Simulation summary

At the HSE03 level, ScCo2Zr [Fm-3m] shows a volume of the unit cell of 265.7 Å³ and a number of formula units Z of 4.
At the PET-MAD-S 1.6 (machine-learned potential) level, NaTaN2 [I-42d] shows a volume of the unit cell (Z = 4) of 252.4 Å³ and a volume per atom of 15.77 Å³.
According to DFT (PBE), GaPb [R-3m] has a volume of the unit cell (hexagonal axes, 6 atoms) of 159.1 Å³ and a volume per atom of 26.52 Å³.
According to DFT-LDA, In2Al2BAs5 [Cm] has a volume of the unit cell of 442.1 Å³ and a number of atoms in the cell of 20.
At the GFN1-xTB (tight binding) level, WMo3S6Se2 [Cm] (remark: doubtful: it relaxed to a cell whose proportions differ from the given one's by over 8%) shows a volume of the unit cell of 433.3 Å³ and a number of formula units Z of 2.
According to OFR2, Sc2Ru3Sn [Cmmm] has a volume of the unit cell (Z = 2) of 193.1 Å³.
At the MACE-MPA-0 (machine-learned potential) level, ScGaN2 [P3m1] shows a volume of the unit cell (4 atoms) of 52.35 Å³.
According to PET-OMat-S+D3(BJ) (machine-learned potential), Cs4Pt2S2TeSe [Cm] has a volume of the unit cell of 632.0 Å³ and a number of formula units Z of 2.
At the rSCAN level, 2H-SiC [P63mc] shows a volume of the unit cell (4 atoms) of 41.12 Å³.
According to DFT (PBEsol), U2Co3Ge [P6_3/mmc] has a volume of the unit cell of 168.3 Å³, a number of formula units Z of 2 and a volume per atom of 14.02 Å³.
At the r2SCAN meta-GGA level, BaRhSn [P2_1/c] shows a volume of the unit cell (Z = 4) of 351.7 Å³.
At the PBE+D4 level, TlGaSeTe [R3m] shows a volume of the unit cell (hexagonal axes) of 358.8 Å³ and a number of formula units Z of 3.
At the DFT (PBEsol) level, Ni3Pb [I4/mmm] shows a volume of the unit cell (8 atoms) of 105.1 Å³ and a volume per atom of 13.13 Å³.
At the PET-MAD-S 1.6+D3(BJ) (machine-learned potential) level, Ga4AlSb5 [I-4] shows a volume of the unit cell of 571.0 Å³ and a number of atoms in the cell of 20.
At the HSE06 hybrid DFT level, Ta4Nb4MnFe [Cmmm] shows a volume of the unit cell of 326.7 Å³, a number of atoms in the cell of 20 and a volume per atom of 16.33 Å³.
According to DFT-LDA, Ge2BiSbTe2Se3 [Cm] has a volume of the unit cell of 490.5 Å³ and a number of formula units Z of 2.